tetragonal LaCo₂P₂ in P4/nmm was studied in DFT-r2SCAN, where its colour CIELAB (L*) equals 72, its colour CIELAB (a*) equals 1, its colour CIELAB (b*) equals 7 and its colour CIELAB (C*) equals 7.
orthorhombic La₃Ni₂Sn₇ in Cmmm was studied in DFT-r2SCAN, where its colour CIELAB (L*) equals 78, its colour CIELAB (a*) equals 2, its colour CIELAB (b*) equals -1 and its colour CIELAB (C*) equals 2.
orthorhombic Sc₂Se in Cmcm was studied in DFT-r2SCAN, where its colour CIELAB (L*) equals 71, its colour CIELAB (a*) equals -1, its colour CIELAB (b*) equals 12 and its colour CIELAB (C*) equals 12.
cubic Au₂AgSn in Fm3̄m was studied in DFT-r2SCAN, where its colour CIELAB (L*) equals 88, its colour CIELAB (a*) equals -2, its colour CIELAB (b*) equals 0.00 and its colour CIELAB (C*) equals 2.
tetragonal TiSiTe in P4/nmm was studied in r2SCAN+rVV10, where its colour CIELAB (L*) equals 72, its colour CIELAB (a*) equals 2, its colour CIELAB (b*) equals 1 and its colour CIELAB (C*) equals 3.
Within DFT-r2SCAN, cubic ScIr₂Ga in Fm3̄m is found to have a colour CIELAB (L*) of 80, a colour CIELAB (a*) of -7, a colour CIELAB (b*) of 19 and a colour CIELAB (C*) of 20.
Within DFT-r2SCAN, hexagonal GdPdPtIn in P6₃mc is found to have a colour CIELAB (L*) of 72, a colour CIELAB (a*) of 6, a colour CIELAB (b*) of 4 and a colour CIELAB (C*) of 7.
tetragonal La₂RuIr₃P₄ in P4̄m2 was studied in DFT-r2SCAN, where its colour CIELAB (L*) equals 72, its colour CIELAB (a*) equals -1, its colour CIELAB (b*) equals 2 and its colour CIELAB (C*) equals 2.
cubic ZrNi₄Cu in F4̄3m was studied in DFT-r2SCAN, where its colour CIELAB (L*) equals 83, its colour CIELAB (a*) equals 3, its colour CIELAB (b*) equals 10 and its colour CIELAB (C*) equals 10.
Within DFT-r2SCAN, Ca3Zn8Sn3 in Immm is found to have a colour CIELAB (L*) of 84, a colour CIELAB (a*) of 0.00, a colour CIELAB (b*) of 0.00 and a colour CIELAB (C*) of 0.00.
orthorhombic SrPdSnSb in Cmcm was studied in r2SCAN+rVV10, where its colour CIELAB (L*) equals 78, its colour CIELAB (a*) equals 1, its colour CIELAB (b*) equals 9 and its colour CIELAB (C*) equals 9.
BaZrSb2 in R-3m was studied in r2SCAN+rVV10, where its colour CIELAB (L*) equals 64, its colour CIELAB (a*) equals 5, its colour CIELAB (b*) equals -8 and its colour CIELAB (C*) equals 9.
NbCo in Cmcm was studied in DFT-r2SCAN, where its colour CIELAB (L*) equals 81, its colour CIELAB (a*) equals 1, its colour CIELAB (b*) equals 0.00 and its colour CIELAB (C*) equals 1.
tetragonal La₂Au₃Zn₄Ga in P4̄m2 was studied in DFT-r2SCAN, where its colour CIELAB (L*) equals 81, its colour CIELAB (a*) equals -1, its colour CIELAB (b*) equals 10 and its colour CIELAB (C*) equals 10.
orthorhombic Hf₂Ru₅B₄ in Pbam was studied in DFT-r2SCAN, where its colour CIELAB (L*) equals 75, its colour CIELAB (a*) equals 1, its colour CIELAB (b*) equals -1 and its colour CIELAB (C*) equals 1.
Within DFT-r2SCAN, Zr3NiIr2Ga3 in P-62m is found to have a colour CIELAB (L*) of 76, a colour CIELAB (a*) of 3, a colour CIELAB (b*) of -2 and a colour CIELAB (C*) of 3.
Within DFT-r2SCAN, rhombohedral Sc₄PtCu₃ in R3̄m is found to have a colour CIELAB (L*) of 70, a colour CIELAB (a*) of 8, a colour CIELAB (b*) of 20 and a colour CIELAB (C*) of 21.
Within DFT-r2SCAN, monoclinic Ho₂RhGe₂ in C2/m is found to have a colour CIELAB (L*) of 72, a colour CIELAB (a*) of 3, a colour CIELAB (b*) of 1 and a colour CIELAB (C*) of 3.
orthorhombic Sr₂Au₃Ga₄Si₂ in Cmmm was studied in DFT-r2SCAN, where its colour CIELAB (L*) equals 78, its colour CIELAB (a*) equals 0.00, its colour CIELAB (b*) equals 0.00 and its colour CIELAB (C*) equals 1.
monoclinic Sc₂Rh₄Ga₃ in C2/m was studied in DFT-r2SCAN, where its colour CIELAB (L*) equals 75, its colour CIELAB (a*) equals 2, its colour CIELAB (b*) equals 5 and its colour CIELAB (C*) equals 6.
hexagonal Sc₆RuSb₂ in P6̄2m was studied in DFT-r2SCAN, where its colour CIELAB (L*) equals 67, its colour CIELAB (a*) equals 2, its colour CIELAB (b*) equals -8 and its colour CIELAB (C*) equals 9.
Au3Ge4 in C2/m was studied in DFT-r2SCAN, where its colour CIELAB (L*) equals 87, its colour CIELAB (a*) equals 0.00, its colour CIELAB (b*) equals 2 and its colour CIELAB (C*) equals 2.
rhombohedral V₃Ru₄Cu in R3̄m was studied in DFT-r2SCAN, where its colour CIELAB (L*) equals 85, its colour CIELAB (a*) equals -1, its colour CIELAB (b*) equals 0.00 and its colour CIELAB (C*) equals 1.
TiFePtGa in F-43m was studied in DFT-r2SCAN, where its colour CIELAB (L*) equals 75, its colour CIELAB (a*) equals -1, its colour CIELAB (b*) equals -5 and its colour CIELAB (C*) equals 6.
rhombohedral SrAgAuIn in R3m was studied in DFT-r2SCAN, where its colour CIELAB (L*) equals 84, its colour CIELAB (a*) equals 0.00, its colour CIELAB (b*) equals 22 and its colour CIELAB (C*) equals 22.
Ca7Pd2Ag2 in Imm2 was studied in DFT-r2SCAN, where its colour CIELAB (L*) equals 84, its colour CIELAB (a*) equals 1, its colour CIELAB (b*) equals 12 and its colour CIELAB (C*) equals 12.
Within DFT-r2SCAN, tetragonal YPd₉Sn₂ in P4/mmm is found to have a colour CIELAB (L*) of 82, a colour CIELAB (a*) of -2, a colour CIELAB (b*) of 2 and a colour CIELAB (C*) of 3.
tetragonal Sc₄AsSe₄ in I4/m was studied in DFT-r2SCAN, where its colour CIELAB (L*) equals 65, its colour CIELAB (a*) equals -7, its colour CIELAB (b*) equals 4 and its colour CIELAB (C*) equals 8.
Within DFT-r2SCAN, Hf10Ga6N in P-31m is found to have a colour CIELAB (L*) of 75, a colour CIELAB (a*) of -2, a colour CIELAB (b*) of 5 and a colour CIELAB (C*) of 5.
orthorhombic VRu₂Zn in Cmcm was studied in DFT-r2SCAN, where its colour CIELAB (L*) equals 85, its colour CIELAB (a*) equals 0.00, its colour CIELAB (b*) equals -1 and its colour CIELAB (C*) equals 1.
tetragonal Co₂HfIn in P4/mmm was studied in DFT-r2SCAN, where its colour CIELAB (L*) equals 76, its colour CIELAB (a*) equals 0.00, its colour CIELAB (b*) equals -1 and its colour CIELAB (C*) equals 1.
Within DFT-r2SCAN, La3Rh4Ge2 in C2/m is found to have a colour CIELAB (L*) of 78, a colour CIELAB (a*) of 1, a colour CIELAB (b*) of 3 and a colour CIELAB (C*) of 3.